{"formula": "Hf6CCl12", "sg": "R-3, rhombohedral", "xc": "DFT-r2SCAN", "bulk modulus K [GPa]": 30}
{"formula": "TaMoPt2", "sg": "Pmmm", "xc": "DFT-PBEsol", "lowest zone-centre optic mode frequency (negative when imaginary) [cm-1]": 101.1, "total EPC strength λ": 0.561, "average distance an electron travels between collisions at room temperature [nm]": 5.407}
{"formula": "Cu2ZnSnS4", "sg": "Pmn2_1, orthorhombic", "case": "(010) surface plane, 2 S termination above 2 Cu, from the bulk band edges", "xc": "DFT-r2SCAN", "E_vac − E_CBM [eV]": 4.69}
{"formula": "K3NiNp2O9", "sg": "P-3m1, trigonal", "xc": "DFT-HSE06", "calculated E_g^dir [eV]": 1.36}
{"formula": "Sr(NO3)2", "sg": "Pa-3, cubic", "case": "Na atom occupying a Sr lattice site (NaSr)", "xc": "r2SCAN with HSE06 band edges", "remark": "further charges may be stable", "number of unpaired electrons (q = 0)": 1, "number of unpaired electrons (q = -1)": 0.00}
{"formula": "Mo3Ge2", "sg": "P6_3/mmc, hexagonal", "xc": "DFT-r2SCAN", "E_f [eV atom⁻¹]": 0.08}
{"formula": "Sb3AsTe6", "sg": "P2_1/m, monoclinic", "case": "(20-3) surface plane", "xc": "DFT-r2SCAN", "surface energy σ [J/m^2]": 0.09}
{"formula": "PtTeS", "sg": "P3m1", "xc": "r2SCAN+rVV10", "occupation n_5d per Pt atom": 8.5, "DOS-weighted average of E − E_F over occupied Pt 5d states [eV]": -4.47, "occupation n_5s per Te atom": 1.9, "DOS-weighted average of E − E_F over occupied Te 5s states [eV]": -12.18, "occupation n_5p per Te atom": 3.9, "DOS-weighted average of E − E_F over occupied Te 5p states [eV]": -4.31}
{"formula": "Sr3GaIrO7", "sg": "Cm, monoclinic", "xc": "DFT-r2SCAN", "average net Bader charge per Sr atom [e]": 1.61, "average net Bader charge per Ga atom [e]": 1.96, "average net Bader charge per Ir atom [e]": 2.04, "average net Bader charge per O atom [e]": -1.26}
{"formula": "C16H16BrNO5", "sg": "P21", "xc": "DFT-HSE06", "calculated E_g^dir [eV]": 4.27, "calculated band gap with SOC [eV]": 4.20}
{"formula": "Ba3Au4Zn2In2", "sg": "P-3m1, trigonal", "xc": "DFT-r2SCAN", "cell volume per atom [Å³/atom]": 28.5}
{"formula": "PS2F", "sg": "Pnna", "case": "at 300 K", "xc": "r2SCAN+rVV10", "median mean free path of heat carriers [nm]": 6.2, "thermal-conductivity-weighted median phonon group velocity [km/s]": 3.2, "κ-weighted median phonon relaxation time [ps]": 1.9}
{"formula": "BaSO4", "sg": "P6_222, hexagonal", "case": "(21-30) surface plane", "xc": "DFT-r2SCAN", "surface energy σ [J/m^2]": 0.35}
{"formula": "spinel Na2MoO4", "xc": "DFT (LDA)", "ε_∞": 3.03}
{"formula": "Al", "sg": "P4_132, cubic", "xc": "DFT-r2SCAN", "ħω_p (intraband, unscreened) [eV]": 7.33, "energy of the lowest-lying plasmon [eV]": 15.85, "plasmonic figure of merit −ε′/ε″ at 633 nm": 3.5, "solar-weighted absorptance of an optically thick sample [%]": 7, "daylight transmittance of a 10 nm film [%]": 9, "avg. Im ε_inter for λ from 800 to 2500 nm": 140, "experimental value": "Al (Fm-3m): plasma energy 15.1 eV (Drude plasma energy)"}
{"formula": "TiTe2", "sg": "P63mc", "xc": "DFT (LDA)", "lowest zone-centre optic mode frequency (negative when imaginary) [cm-1]": 25.33}
{"formula": "Tl2SiSe3", "sg": "P-1, triclinic", "xc": "DFT-HSE06", "calculated E_g^dir [eV]": 2.21, "calculated band gap with SOC [eV]": 1.96, "calculated smallest direct gap including spin–orbit coupling (SOC) [eV]": 2.05, "experimental value": "Tl2SiSe3 (phase not stated): band gap 2.1 eV"}
{"formula": "PdSeO3", "sg": "P21/m", "case": "electrons", "xc": "r2SCAN+SOC", "remark": "The undoped crystal's own electrons and holes change the coefficient by 10 μV/K or more up to 10¹⁸ per cm³ at 900 K, and the second set's often at heavier doping and lower temperature too. Those values hang on the gap, and on giving electrons and holes the same relaxation time. r2SCAN usually makes a gap too narrow. HSE06 gives these bands a gap of 2.80 eV", "thermopower at 900 K for a doping level of 1e+18 cm⁻³ [μV/K]": -757, "thermopower at 900 K for a doping level of 1e+19 cm⁻³ [μV/K]": -606, "thermopower at 900 K for a doping level of 1e+20 cm⁻³ [μV/K]": -409, "thermopower at 900 K for a doping level of 1e+21 cm⁻³ [μV/K]": -215}
{"formula": "Ti3CBi", "sg": "Cmcm, orthorhombic", "xc": "DFT-r2SCAN", "worst-axis resistivity scaling figure of merit ρ_0 × λ [×10⁻¹⁶ Ω m²]": 45.5}
{"formula": "Sc8Zr2ZnHg", "sg": "I4/mmm, tetragonal", "case": "+2% uniaxial deformation along [110]", "xc": "DFT-r2SCAN", "N(E) within ~0.4 eV of E_F [states/eV per atom]": 1.291, "elastic strain energy [meV/atom]": 1.763, "uniaxial stress σ (positive in tension) [GPa]": 1.337}
{"formula": "cubic Y2O3", "case": "Ca–vacancy defect pair (CaY–VY)", "xc": "DFT-r2SCAN", "remark": "the host may rearrange around Ca_Y–v_Y(0); the host may rearrange around v_Y(+1)", "binding energy E_b for Ca_Y[1-] + V_Y[1+] → (Ca_Y-V_Y)[0] (> 0 is attractive) [eV]": 0.35}
{"formula": "Sc2Te3", "sg": "Fddd, orthorhombic", "case": "Al atom occupying a Sc lattice site (AlSc), at (0.12, 0.12, 0.04), Wyckoff 16g, synthesis conditions most conducive to this defect", "xc": "r2SCAN+rVV10 with HSE06 band edges", "formation energy for E_F in the middle of the band gap [eV]": 0.51}
{"formula": "SrBi4Fe5O15", "sg": "P1, triclinic", "xc": "r2SCAN+U shifted to the HSE06 gap", "principal refractive index at 589 nm (37° from b)": 2.04, "principal refractive index at 589 nm (17° from a)": 2.13, "refractive index at 7° from [001] at a wavelength of 589 nm": 2.34}
{"formula": "TlBiP2S6", "sg": "P2_1, monoclinic", "xc": "r2SCAN shifted to the HSE06 gap+SOC", "calculated blueshift of the absorption onset from the bandgap [eV]": 0.22, "direct absorption onset at α = 10 μm⁻¹ [eV]": 2.42, "589 nm absorption coefficient due to k-conserving transitions [per μm]": 0.67, "limiting efficiency of a 0.5-micrometre-thick solar cell based on the direct absorption spectrum [%]": 17.9}
{"formula": "Nb6Co16Si7", "sg": "Fm-3m", "xc": "DFT-r2SCAN", "remark": "metallic, and in good metals electrons carry most of the heat", "B/G": 1.72, "speed of longitudinal sound waves [km/s]": 7.09, "transverse acoustic velocity [km/s]": 4.06, "average elastic wave velocity v_m [km/s]": 4.51, "Debye temperature [K]": 587, "minimum lattice thermal conductivity [W/m·K]": 1.6}
{"formula": "Sc2ZrTe4", "sg": "C2/m, monoclinic", "xc": "r2SCAN+rVV10", "bulk modulus K [GPa]": 55}
{"formula": "Rb2ZrF6", "sg": "P-3m1, trigonal", "xc": "DFT-PBEsol", "E_f [eV atom⁻¹]": -3.41}
{"formula": "NiSO3·6H2O", "sg": "R3", "xc": "r2SCAN+U+rVV10", "average Bader volume per Ni atom [Å^3]": 9.0, "average Bader volume per H atom [Å^3]": 1.7, "average Bader volume per S atom [Å^3]": 15.7, "average Bader volume per O atom [Å^3]": 16.8}
{"formula": "NbMoCu3Al3", "sg": "Pmm2, orthorhombic", "case": "-2.4% uniaxial deformation along [001]", "xc": "DFT-r2SCAN", "longest Al bond length in the first coordination shell [Å]": 2.909, "avg. transverse strain ε_T [%]": 0.878}
{"formula": "ZnInGaO4", "sg": "R3m", "case": "V on Zn's site", "xc": "DFT-HSE06", "remark": "further charges may be stable", "(2+/3+) thermodynamic transition level above the valence band edge [eV]": 1.43, "(2+/3+) thermodynamic transition level below the conduction band edge [eV]": 1.60, "(1+/2+) thermodynamic transition level above the valence band edge [eV]": 1.94, "(1+/2+) thermodynamic transition level below the conduction band edge [eV]": 1.09}
{"formula": "TaNi7", "sg": "P-6m2", "xc": "PBEsol+DMFT", "largest local d moment surviving at long times in the paramagnet [μB]": 0.295, "maximum short-time (τ = 0) d-shell moment [μB]": 1.045, "ratio of the quasiparticle effective mass to the band mass": 1.722}
{"formula": "Ba2Au2SnP", "sg": "P-6m2", "xc": "DFT-r2SCAN", "total DOS at the Fermi energy calculated with SOC [per eV per atom]": 0.50}